DFT results

Task: estimate the r2SCAN with HSE06's shift result for melt-quenched amorphous Ga0.6Zn0.4O1.3 (remark: a learned potential made the glass).
Answer: refractive index at 633 nm 1.913

Q: What does r2SCAN with HSE06's shift give for melt-quenched amorphous In0.79Sn0.11Al0.1O1.555 (remark: a learned potential made the glass)?
A: The refractive index at 633 nm is 2.092.